Simulation summary

AsBiSr2Zn (P21/m, No. 11)
functional: r²SCAN+rVV10
computed least direct gap: 0.52 eV
computed band gap with spin-orbit coupling: 0.40 eV

Ga2Se4Yb (Cccm, No. 66)
functional: hybrid DFT (HSE06)
computed least direct gap: 1.73 eV
computed band gap with spin-orbit coupling: 1.18 eV
computed least direct gap with spin-orbit coupling: 1.18 eV

Mn7O48P12Sn (P1, No. 1)
functional: hybrid DFT (HSE06)
computed least direct gap: 0.44 eV

Li2O3Pa (Cmmm, No. 65)
functional: hybrid DFT (HSE06)
computed least direct gap: 1.58 eV

Ga2AlTe3 (C2/m)
functional: hybrid DFT (HSE06)
computed least direct gap: 1.97 eV
computed band gap with spin-orbit coupling: 1.85 eV
computed least direct gap with spin-orbit coupling: 1.90 eV

CdTe5Zn4 (P3m1, No. 156)
functional: hybrid DFT (HSE06)
computed least direct gap: 1.78 eV
density: 5.55 g/cm³
energy above competing phases: 17 meV/atom

BrClO2V2 (Pmm2, No. 25)
functional: r²SCAN+U+rVV10
computed least direct gap: 1.55 eV

Cs2H2F (C2/m)
functional: r²SCAN+rVV10
computed least direct gap: 2.79 eV

Br6Na2Nb (R-3, No. 148)
functional: hybrid DFT (HSE06)
computed least direct gap: 1.52 eV

AsBaCuS3 (Pbam, No. 55)
functional: hybrid DFT (HSE06)
computed least direct gap: 2.26 eV
computed band gap with spin-orbit coupling: 2.25 eV

C17H14N2O4 (P-1, No. 2)
functional: hybrid DFT (HSE06)
computed least direct gap: 3.14 eV
computed band gap with spin-orbit coupling: 3.13 eV

BaYAgO3 (P21/m)
functional: hybrid DFT (HSE06)
computed least direct gap: 3.76 eV
computed band gap with spin-orbit coupling: 3.45 eV

Te3Tl2U (C2/m, No. 12)
functional: hybrid DFT (HSE06)
computed least direct gap: 0.98 eV

CrF6GaRb2 (Fm-3m, No. 225)
functional: hybrid DFT (HSE06)
computed least direct gap: 4.51 eV

Rb2SSeSiTe (C2/m, No. 12)
functional: r²SCAN+rVV10
computed least direct gap: 2.45 eV
computed band gap with spin-orbit coupling: 2.34 eV

Be3O5Si (P21, No. 4)
functional: hybrid DFT (HSE06)
computed least direct gap: 8.29 eV

CoMn2S4 (Imma, No. 74)
functional: hybrid DFT (HSE06)
computed least direct gap: 0.61 eV

EuVO4 (I41/amd)
functional: r²SCAN0
computed least direct gap: 4.93 eV

AgCl6InLi2 (R3, No. 146)
functional: hybrid DFT (HSE06)
computed least direct gap: 3.74 eV
computed band gap with spin-orbit coupling: 3.67 eV

CsMn2O4 (Pmmn)
functional: r²SCAN+U
computed least direct gap: 1.00 eV

Mn2Na2S6Ti (C2/m, No. 12)
functional: DFT (r2SCAN)
computed least direct gap: 0.77 eV

Ag2Br6K2Mg (C2/m, No. 12)
functional: hybrid DFT (HSE06)
computed least direct gap: 3.34 eV
computed band gap with spin-orbit coupling: 3.32 eV

CdK2P2Zn (Pmmn, No. 59)
functional: hybrid DFT (HSE06)
computed least direct gap: 1.28 eV
computed band gap with spin-orbit coupling: 1.27 eV

Ca2IrK3O6 (C2/m, No. 12)
functional: hybrid DFT (HSE06)
computed least direct gap: 1.75 eV